Simulation summary

When YZn10Zr [Pmmm] is calculated with DFT (r2SCAN), the Y 4d PDOS at EF (states/eV/Y atom) is 0.83, the Zr 4d PDOS at EF (states/eV/Zr atom) is 1.26 and the Zn 3d PDOS at EF (states/eV/Zn atom) is 0.008.
When AuCa3O [Pm-3m] is calculated with DFT (r2SCAN), the Ca 3d PDOS at EF (states/eV/Ca atom) is 0.32, the Au 5d PDOS at EF (states/eV/Au atom) is 0.040 and the O 2p PDOS at EF (states/eV/O atom) is 0.026.